{"compound": "CaZnOS", "space_group": "P63mc", "system": "electrons", "method": "r2SCAN + spin-orbit coupling", "thermopower at 300 K for a doping level of 1e+18 cm⁻³ [μV/K]": -334, "thermopower at 300 K for a doping level of 1e+19 cm⁻³ [μV/K]": -152, "thermopower at 300 K for a doping level of 1e+20 cm⁻³ [μV/K]": -43}
{"compound": "Y₂Si₃O₃N₄ melilite", "system": "negative charge carriers (e⁻)", "method": "r2SCAN + spin-orbit coupling", "thermopower at 300 K for a doping level of 1e+18 cm⁻³ [μV/K]": -450, "thermopower at 300 K for a doping level of 1e+19 cm⁻³ [μV/K]": -256, "thermopower at 300 K for a doping level of 1e+20 cm⁻³ [μV/K]": -95, "thermopower at 300 K for a doping level of 1e+21 cm⁻³ [μV/K]": -23}
{"compound": "LiScGeO4", "space_group": "Pnma", "system": "electrons", "method": "r2SCAN + spin-orbit coupling", "thermopower at 300 K for a doping level of 1e+18 cm⁻³ [μV/K]": -434, "thermopower at 300 K for a doping level of 1e+19 cm⁻³ [μV/K]": -242, "thermopower at 300 K for a doping level of 1e+20 cm⁻³ [μV/K]": -86, "thermopower at 300 K for a doping level of 1e+21 cm⁻³ [μV/K]": -33}
{"compound": "Al1 Cl1 H4 Na2 O4", "space_group": "P4/nmm", "system": "free holes", "method": "HSE06 + spin-orbit coupling", "thermopower at 300 K for a doping level of 1e+18 cm⁻³ [μV/K]": 696, "thermopower at 300 K for a doping level of 1e+19 cm⁻³ [μV/K]": 498, "thermopower at 300 K for a doping level of 1e+20 cm⁻³ [μV/K]": 301, "thermopower at 300 K for a doping level of 1e+21 cm⁻³ [μV/K]": 119}